Computed values

- KAgHgS2 (No. 12): SevenNet-l3i5 (machine-learned potential) bulk modulus K 23 GPa
- ordered ZnS0.5Te0.5 (No. 160): HLE17 calculated largest spacing between adjacent energy levels near the Fermi level 1.194 eV, calculated E_gap (HOMO-LUMO) 1.194 eV; vs experimental value: ZnS0.5Te0.5 (alloy): band gap = 2.36 eV
- Nb3TeI7 (No. 156), conduction-band electrons: r2SCAN with spin–orbit coupling (remark: The undoped crystal's own electrons and holes change the coefficient by 10 μV/K or more up to 10¹⁸ per cm³ at 600 K and up to 10¹⁹ at 900 K, and the second set's often at heavier doping and lower temperature too. Those values hang on the gap, and on giving electrons and holes the same relaxation time. r2SCAN usually makes a gap too narrow. HSE06 gives these bands a gap of 1.08 eV) thermopower S with 1e+18 carriers/cm³ at 600 K -437 μV/K, thermopower S with 1e+19 carriers/cm³ at 600 K -441 μV/K, thermopower S with 1e+20 carriers/cm³ at 600 K -256 μV/K, thermopower S with 1e+21 carriers/cm³ at 600 K -83 μV/K
- Cu2ZnSiTe2S2 (No. 5): HSE06+D3 calculated electronic band gap 1.99 eV